Q: What does r2SCAN+D4 give for monoclinic zirconium telluride (ZrTe3) (P2_1/m, No. 11)?
A: The unit-cell volume is 239.2 Å³ and the number of formula units Z is 2.